Simulation summary

* Ba3MoO6 (C2/m): hybrid DFT (HSE06) calculated least direct gap 3.72 eV, calculated band gap with spin-orbit coupling 3.30 eV
* CsCe2CuSeS3 (Cmcm): r2SCAN+rVV10 quadrupole coupling size (Cu) 10.4 MHz, highest NQR line (Cu) 5.19 MHz, field gradient Vzz (Se) 1.23 ×10²¹ V/m², field gradient's asymmetry (Se) 0.88